Calculated properties

* Ba4PoTe3 in Pm-3m: optPBE-vdW unit cell volume 359.2 Å³, number of formula units Z 1